crystal	space group	theory	remark	magnetic moment per formula unit [μB]
tetragonal cesium potassium arsenide (Cs₅KAs₂)	P4/mmm	r²SCAN+rVV10	-	0.00
hexagonal intermetallic TaPd₃	P6₃/mmc	DFT-LDA	-	0.00
rhombohedral zinc nickel fluoride (Zn₂Ni₃F₁₂)	R-3	r²SCAN+U	the magnetic order is undecided	4.00
trigonal Fe₂Si (diiron silicide)	P-3m1	DFT (PBE)	-	0.00
tetragonal potassium tungsten nitride (KWN₂)	I-42d	DFT (r2SCAN)	-	0.00
orthorhombic WFe₃₉Co₂Si₁₂As₄	Cmm2	DFT (r2SCAN)	the magnetic order is undecided	90.28
monoclinic mercury sulfide (HgS₃)	C2	r²SCAN+rVV10	-	0.00
orthorhombic intermetallic Nb₂Mn₂FeAl	Cmcm	MS0	other calculations of this phase find no net moment	3.08
trigonal indium germanide (In₇Ge₃)	P-3	DFT (PBEsol)	-	0.00
V3Ni2Rh3	Immm	DFT (r2SCAN)	-	0.00
tetragonal MgCdGe₂P₄	I-4	DFT (r2SCAN)	-	0.00
tetragonal intermetallic Mn₄Ru₂AlGa₅	I4mm	optB88-vdW	not the ground state	10.34
tetragonal thallium manganese fluoride (Tl₂MnF₄)	I4/mmm	r²SCAN0	other calculations of this phase find no net moment	5.00
orthorhombic TbSF	Pnma	DFT (PBE)	4f moments left out	0.00
monoclinic NaBiS₂ (sodium bismuth sulfide)	C2/c	HSE06+D3	-	0.00
CoPb3S4	Cmmm	DFT (PBE)	not the ground state	2.82